Task: estimate the DFT (r2SCAN) result for Ti2V11 (space group R-3m).
Answer: average QTAIM atomic volume of Ti 12.8 Å^3 and average QTAIM atomic volume of V 14.5 Å^3

Q: What does HSE06+SOC give for conduction electrons in rhombohedral CdBa2B6O12 (space group R-3)?
A: The maximum PF/τ at 300 K is 3.1 ×10¹⁰ W/(m K² s), the maximum PF/τ at 600 K is 8.5 ×10¹⁰ W/(m K² s) and the maximum PF/τ at 900 K is 15 ×10¹⁰ W/(m K² s).

Q: What does DFT-PBEsol give for tetragonal Ni2ZrSi2 (space group I4/mmm) (biaxially strained by +2.4% in the (001) plane)?
A: The lowest q = 0 optical phonon frequency ν_opt (minus sign if imaginary) is 156.2 cm-1.

Q: What does PBEsol+DMFT give for triclinic MoV2Se6 (space group P-1) (C2/m-type ordering)?
A: The largest local d moment surviving at long times in the paramagnet is 0.196 Bohr magnetons, the instantaneous d-shell moment (maximum over sites) is 1.826 Bohr magnetons and the quasi-particle mass in units of the bare band mass is 1.200.